CdTe, complex formed by an As-on-Te substitution and a P-on-Te substitution by DFT-HSE06 (remark: a lower state of As_Te–P_Te(+1) may be missing) => (2+/+) level relative to the valence band maximum 0.21 eV, (2+/+) level's depth below the conduction band minimum 1.30 eV, (+/2−) level relative to the valence band maximum 0.54 eV, (+/2−) level's depth below the conduction band minimum 0.97 eV
Sc$_{2}$AsTe (P6$_{3}$/mmc, hexagonal) by DFT-r2SCAN => coefficient of thermal expansion (CTE) in the a direction at 300 K 11.6 ppm/°C, linear thermal expansion coefficient α$_{b}$ at 300 K 11.6 ppm/°C, c-axis CTE at 300 K 10.5 ppm/°C
rhombohedral Bi, (11$\bar{2}$0) in-plane biaxial strain of -0.8% by DFT-r2SCAN => calculated VBM–CBM gap 0.00 eV [measured: unstrained Bi (R-3m): smallest direct gap 0.01 eV (semimetal, gap at L point, approximate)]
HgSiSe$_{3}$ (P$\bar{1}$, triclinic) by r2SCAN+SOC => r2SCAN-calculated gap including spin-orbit effects 1.67 eV
Rb$_{2}$CuICl$_{3}$ (Aea2, orthorhombic) by r2SCAN+U+rVV10 => per-atom electron population of the occupied Cl(3p) states 5.7, centroid of the occupied Cl 3p PDOS (E$_{VBM}$ = 0) -1.83 eV
AuH4WNS4 (I-4) by vdW-DF2 (remark: without LO-TO splitting) => ω$_{max}$(Γ) 3194 1/cm
Sr$_{3}$GaAlSn$_{2}$ (Imm2, orthorhombic), (011) slab, terminated by Sr over Sn and Ga by DFT-r2SCAN => workfunction 2.61 eV
jeppeite (K2Ti6O13) (C2/m), on the r2SCAN structure by HSE06 with spin-orbit coupling => calculated smallest direct band-gap energy E$_{g}$,dir 4.56 eV [measured: band gap 3.5 eV (powder)]
Ti$_{2}$TaV$_{3}$C$_{4}$ (P$\bar{3}$m1, trigonal), pressure: 4 GPa by AM05 => electronic DOS in a window of about ±0.2 eV centered on the Fermi energy 0.576 states/eV per atom, electron spin polarization in an energy window around E$_{F}$ 7.22 %, maximum spin magnetic moment on a single atom 0.607 μ_B
SrMg$_{2}$PtGe (I4mm, tetragonal) by DFT-r2SCAN (remark: metallic, and in good metals electrons carry most of the heat) => electronic heat conductivity λ$_{e}$ at 300 K by the Wiedemann–Franz–Lorenz law 48 W/(m K), B/G 2.16, P-wave velocity V$_{P}$ 4.13 km s⁻¹, transverse sound velocity 2.21 km s⁻¹, average sound velocity 2.47 km s⁻¹, Θ$_{D}$ 260 K, κ$_{L}$,min 0.60 W/(m K)
ordered Mg$_{0.75}$Zn$_{0.25}$ (Cmcm, orthorhombic) by DFT-r2SCAN => modulus of rigidity (G) 27.4 GPa, modulus of elasticity 68.9 GPa, Poisson's ratio (μ) 0.26, ρ 2.88 g/cc, K 46.7 GPa, universal anisotropy 0.22 [measured: Mg0.75Zn0.25 (amorphous): density 2.65 g/cm³ (metallic glass)]
LaPdPtZn (R3m, rhombohedral) by DFT-r2SCAN => absolute value of the nuclear quadrupole coupling constant of palladium 138 MHz, highest Pd NQR frequency 41.4 MHz, Zn-site V$_{zz}$ 7.65 ×10²¹ V/m², EFG asymmetry (Zn) 0.00, absolute value of the nuclear quadrupole coupling constant of zinc 22.6 MHz, highest Zn NQR frequency 6.77 MHz
SrPd$_{2}$Al$_{9}$ (P6/mmm, hexagonal) by DFT-r2SCAN => real part of the dielectric function at 633 nm 1.5, imaginary part of the dielectric constant at a wavelength of 633 nm 43
CaLaMnC2 (Pnma), double counting: fixed, bands: pbesol, kelvin: 600 by PBEsol+DMFT at 600 K with a fixed double counting, paramagnetic => calculated paramagnetic-phase band gap from dynamical mean-field theory 0.0 eV, effective mass enhancement from dynamical mean-field theory 1.34, electronic specific heat coefficient γ per formula unit from dynamical mean-field theory 12.8 mJ/(mol K²), largest long-lived local moment along one axis in paramagnetic DMFT 0.44 μ_B, highest DMFT-calculated instantaneous local moment along the quantization axis 1.86 μ_B
ZrTiCu (P4/nmm, tetragonal), (100) slab, film thickness 4.6 Å by HISS => electronic DOS in a window of about ±0.2 eV centered on the Fermi energy 0.914 states/eV per atom
LiCe$_{4}$S$_{5}$ (I4/m, tetragonal) by DFT-r2SCAN => net magnetization 0.46 μ_B/atom